Simulation summary

Task: estimate the rSCAN result for As4SOSe4 (space group Cm) (remark: doubtful: it includes the strain energy of another functional's geometry).
Answer: ΔH_mix relative to As2SSe2 (C2/m) and As2OSe2 (C2/m) 21.82 meV atom⁻¹